First-principles data

1. PdLa (No. 62): r2SCAN meta-GGA unscreened free-carrier plasma energy ħω_p 3.17 eV, lowest unscreened intraband plasma energy over electric-field directions 2.73 eV, energy of the lowest plasmon mode 10.72 eV, Q$_{LSP}$ (−ε′/ε″) at 633 nm 0.06, solar absorptance at zero transmittance 45 %, luminous transmittance T$_{lum}$ for a 10 nm thin film 31 %
2. CuAlSnSe4 (I-4), Sn vacancy, in the growth that favours it most: r2SCAN+rVV10 with HSE06 band edges (remark: further charges may be stable) formation energy E$_{f}$ of the defect with charge +2 for a Fermi level at the top of the valence band 1.59 eV, formation energy E$_{f}$ of the defect with charge +1 for a Fermi level at the top of the valence band 2.06 eV, formation energy E$_{f}$ of the defect with charge 0 for a Fermi level at the top of the valence band 1.43 eV, formation energy E$_{f}$ of the defect with charge -2 for a Fermi level at the top of the valence band 4.01 eV, formation energy E$_{f}$ of the defect with charge -3 for a Fermi level at the top of the valence band 5.90 eV, formation energy E$_{f}$ of the defect with charge -4 for a Fermi level at the top of the valence band 7.60 eV
3. C$_{10}$H$_{11}$ClN$_{2}$OS (No. 2): r2SCAN+rVV10 shifted to the HSE06 gap index of refraction at 38° to the b-axis for a wavelength of 589 nm 1.72, n at 589 nm along the indicatrix axis 48° from the crystallographic c axis 1.81, refractive index at 589 nm in a direction 44° from the a axis 1.91
4. YSeS (No. 14): r2SCAN meta-GGA average Bader volume of Y 14.5 Å^3, average Bader volume of Se 23.2 Å^3, average Bader volume of S 27.1 Å^3